Computed values

Crystal; Symmetry; System; Functional; Remark; Result
trigonal GaAlBAs₃; P3m1; (11-20) plane strained biaxially by +3%; WC; -; "energy relative to the unstrained structure 19.35 meV per atom; average in-plane normal stress (+ tensile, − compressive) 5.035 GPa"
hexagonal lithium iodide; P6₃mc; sheared by +3% between the [11-20] and [0001] axes; PBE+SOC; -; "energy relative to the unstrained structure 0.351 meV per atom; σ_shear 0.111 GPa"
GeSi3; P-4m2; +3.6% biaxial strain in the (110) plane; PBE; -; "energy relative to the unstrained structure 24.77 meV per atom; average in-plane normal stress (+ tensile, − compressive) 4.919 GPa"
BN; Fmm2; -1.2% biaxial strain in the (010) plane; rev-vdW-DF2; -; "energy relative to the unstrained structure 9.152 meV per atom; average in-plane normal stress (+ tensile, − compressive) -13.73 GPa"
orthorhombic TiMoN₂; Imm2; (001) plane strained biaxially by -0.8%; r2SCAN+rVV10; -; "energy relative to the unstrained structure 3.541 meV per atom; average in-plane normal stress (+ tensile, − compressive) -6.934 GPa"
rhombohedral HfSiC₂; R3m; uniaxial strain ε = +2% along [0001]; optB88-vdW; -; "energy relative to the unstrained structure 5.186 meV per atom; σ (uniaxial, tension positive) 6.357 GPa"
GaAl2P2Sb; P3m1; +1% uniaxial strain along [0001]; PBEsol; -; "energy relative to the unstrained structure 0.881 meV per atom; σ (uniaxial, tension positive) 1.269 GPa"
Mg2Si; Fm-3m; -2.25% uniaxial strain along [110], other dimensions held; CHGNet 0.3.0 (machine-learned potential); -; "energy relative to the unstrained structure 1.930 meV per atom; σ (uniaxial, tension positive) -1.182 GPa"
trigonal TiSiC₂; P3m1; (0001) plane strained biaxially by +1%; PET-OMat-S (machine-learned potential); -; "energy relative to the unstrained structure 2.137 meV per atom; average in-plane normal stress (+ tensile, − compressive) 2.821 GPa"
cubic cesium auride; Pm-3m; (110) biaxial strain, ε∥ = +2.4%, ε⊥ = 0; SevenNet-0+D3(BJ) (machine-learned potential); -; "energy relative to the unstrained structure 4.431 meV per atom; average in-plane normal stress (+ tensile, − compressive) 0.710 GPa"
gallium arsenide; -; (111) plane strained biaxially by +3%; MS2; -; "energy relative to the unstrained structure 20.09 meV per atom; average in-plane normal stress (+ tensile, − compressive) 4.056 GPa"
cubic sodium hexafluoroantimonate; Fm-3m; [111] axis strained by +3%, remaining dimensions unchanged; PBEsol; -; "energy relative to the unstrained structure 0.183 meV per atom; σ (uniaxial, tension positive) 0.705 GPa"
famatinite Cu3SbS4; I-42m; +1.5% shear strain between [110] and [001]; PET-MAD-S 1.6 (machine-learned potential); -; "energy relative to the unstrained structure 0.626 meV per atom; σ_shear 0.659 GPa"
trigonal silicon carbide; P3m1; uniaxial strain ε = -1% along [1-100]; PET-OMAD-S (machine-learned potential); -; "energy relative to the unstrained structure 1.368 meV per atom; σ (uniaxial, tension positive) -4.181 GPa"
tetragonal Ba₃ZrTi₂O₉; P4/mmm; (001) plane strained biaxially by -1%; PBEsol; -; "energy relative to the unstrained structure 3.279 meV per atom; average in-plane normal stress (+ tensile, − compressive) -3.742 GPa"
tetragonal CdHgS₂; P-4m2; sheared by +6.75% between the [110] and [001] axes; PBE+D3(BJ); -; "energy relative to the unstrained structure 8.258 meV per atom; σ_shear 1.533 GPa"
trigonal SrGaSnH; P3m1; uniaxial strain ε = +4.5% along [0001]; PBE+D3; -; "energy relative to the unstrained structure 6.407 meV per atom; σ (uniaxial, tension positive) 2.032 GPa"
rhombohedral yttrium chromite; R-3c; (0001) plane strained biaxially by -0.5%; PET-OMat-S (machine-learned potential); -; "energy relative to the unstrained structure 0.378 meV per atom; average in-plane normal stress (+ tensile, − compressive) -1.417 GPa"
delta-Al3Ni2; P-3m1; +3% uniaxial strain along [0001], other dimensions held; PBEsol; doubtful; energy relative to the unstrained structure 11.13 meV per atom
cubic lithium antimonide; -; uniaxial strain ε = -1.6% along [110]; PET-OMat-S+D3(BJ) (machine-learned potential); -; "energy relative to the unstrained structure 0.837 meV per atom; σ (uniaxial, tension positive) -1.075 GPa"
T2-MgAl₂C₂; P-3m1; (11-20) plane strained biaxially by +1.6%; PBE+D3(BJ); -; "energy relative to the unstrained structure 5.217 meV per atom; average in-plane normal stress (+ tensile, − compressive) 4.747 GPa"
orthorhombic Ge₂N₂O; Cmc2₁; (001) plane strained biaxially by +1%; PET-MAD-S 1.6 (machine-learned potential); -; "energy relative to the unstrained structure 1.685 meV per atom; average in-plane normal stress (+ tensile, − compressive) 1.914 GPa"
cassiterite (tin dioxide); -; (001) biaxial strain, ε∥ = -3%, ε⊥ = 0; PBEsol; -; "energy relative to the unstrained structure 30.77 meV per atom; average in-plane normal stress (+ tensile, − compressive) -14.04 GPa"
Zn2SSe; P-4m2; +3% biaxial strain in the (001) plane; PBE+D3(BJ); -; "energy relative to the unstrained structure 8.657 meV per atom; average in-plane normal stress (+ tensile, − compressive) 2.212 GPa"
trigonal InGaPSb; P3m1; (0001) plane strained biaxially by -2.4%; PET-OMat-S (machine-learned potential); -; "energy relative to the unstrained structure 12.19 meV per atom; average in-plane normal stress (+ tensile, − compressive) -3.035 GPa"
zinc-blende ZnSe; F-43m; +2.4% biaxial strain in the (001) plane, other dimensions held; PET-MAD-S 1.6 (machine-learned potential); -; "energy relative to the unstrained structure 10.44 meV per atom; average in-plane normal stress (+ tensile, − compressive) 2.902 GPa"
gallium antimonide; -; (110) plane strained biaxially by -0.75%; PBE+D3; -; "energy relative to the unstrained structure 1.165 meV per atom; average in-plane normal stress (+ tensile, − compressive) -0.789 GPa"
wurtzite GaN; P63mc; -1% uniaxial strain along [0001]; PBEsol; -; "energy relative to the unstrained structure 1.271 meV per atom; σ (uniaxial, tension positive) -3.487 GPa"
hexagonal tungsten dinitride; P-6m2; [1-100] axis strained by +2%, remaining dimensions unchanged; SevenNet-0 (machine-learned potential); -; "energy relative to the unstrained structure 5.222 meV per atom; σ (uniaxial, tension positive) 8.620 GPa"
tetragonal MgZnTe₂; P-4m2; (001) plane strained biaxially by -3%; MACE-MPA-0+D3(BJ) (machine-learned potential); -; "energy relative to the unstrained structure 7.742 meV per atom; average in-plane normal stress (+ tensile, − compressive) -1.394 GPa"
ScAlN2; P4/nmm; +1.6% biaxial strain in the (001) plane; r²SCAN; -; "energy relative to the unstrained structure 6.015 meV per atom; average in-plane normal stress (+ tensile, − compressive) 6.070 GPa"
rhombohedral In₄GaAl₂P₇; R3m; uniaxial strain ε = -2% along [0001]; MACE-MPA-0+D3(BJ) (machine-learned potential); -; "energy relative to the unstrained structure 3.657 meV per atom; σ (uniaxial, tension positive) -2.483 GPa"